Computed values

Calculations on MoRh2Zn in P4/mmm, No. 123 with DFT (r2SCAN) yield an occupation n_4d per Mo atom of 5.1, a mean energy of the filled molybdenum 4d states measured from the Fermi level of -2.80 eV, an occupation n_4d per Rh atom of 8.4, a mean energy of the filled rhodium 4d states measured from the Fermi level of -2.74 eV, an occupation n_3d per Zn atom of 10 and a mean energy of the filled zinc 3d states measured from the Fermi level of -7.05 eV.

With r2SCAN+rVV10, we obtain for C30H30CoN4O10 in P-1, No. 2 an occupation n_2p per C atom of 2.7, a C 2p-band center vs. VBM (occupied states) of -5.67 eV, an occupation n_2p per O atom of 4.5 and an O 2p-band center vs. VBM (occupied states) of -4.71 eV.

Calculations on Ta2V4In3C3 in C2/c, No. 15 with DFT (r2SCAN) yield an occupation n_5p per In atom of 2.3, a mean energy of the filled indium 5p states measured from the Fermi level of -3.71 eV, an occupation n_2p per C atom of 3.3 and a mean energy of the filled carbon 2p states measured from the Fermi level of -4.79 eV.

With DFT (r2SCAN), we obtain for RbIr(PO4)2 in R-3 an occupation n_2p per O atom of 5.0 and a mean energy of the filled oxygen 2p states measured from the Fermi level of -3.87 eV.